Simulation summary

## Hf4SiC2S (P-6m2, no. 187)
r²SCAN results
EFG Vzz (Si): -8.05 ×10²¹ V/m²
EFG asymmetry (Si): 0.00
EFG Vzz (C): 0.34 ×10²¹ V/m²
EFG asymmetry (C): 0.00
EFG Vzz (S): 3.60 ×10²¹ V/m²
EFG asymmetry (S): 0.00

## Mg3Cd (P63/mmc)
r²SCAN results
EFG Vzz (Mg): 0.18 ×10²¹ V/m²
EFG asymmetry (Mg): 0.68
magnitude of the Mg quadrupole coupling constant: 0.883 MHz
highest NQR transition frequency for Mg: 0.247 MHz
EFG Vzz (Cd): -1.57 ×10²¹ V/m²
EFG asymmetry (Cd): 0.00

## TlWF6 (P-1, no. 2)
r2SCAN+U results
EFG Vzz (Tl): 3.83 ×10²¹ V/m²
EFG asymmetry (Tl): 0.56
EFG Vzz (W): -25.9 ×10²¹ V/m²
EFG asymmetry (W): 0.96

## CaFeRuB2 (I-4m2, no. 119)
r²SCAN results
EFG Vzz (Ru): 10.8 ×10²¹ V/m²
EFG asymmetry (Ru): 0.00
magnitude of the Ru quadrupole coupling constant: 121 MHz
highest NQR transition frequency for Ru: 36.2 MHz
EFG Vzz (B): 1.52 ×10²¹ V/m²
EFG asymmetry (B): 0.23